Calculated properties

DFT (r2SCAN) run on palladium sulfide (Pd2S3) (Pmmn), (001) surface plane finished: E_ads(O) from r2SCAN = 1.82 eV, adsorption energy of OH calculated with the r²SCAN functional = 1.96 eV, E_ads(O) − E_ads(OH) (r²SCAN) = -0.13 eV
r²SCAN+rVV10 run on barium yttrium manganese telluride (BaYMnTe4) (P2_1/m) finished: 5p orbital population per Ba atom (occupied states) = 6.0, occupied Ba 5p band center relative to the valence band maximum = -13.72 eV, 4d orbital population per Y atom (occupied states) = 1.9, 3d orbital population per Mn atom (occupied states) = 5.5, occupied Mn 3d band center relative to the valence band maximum = -3.34 eV, 5s orbital population per Te atom (occupied states) = 1.8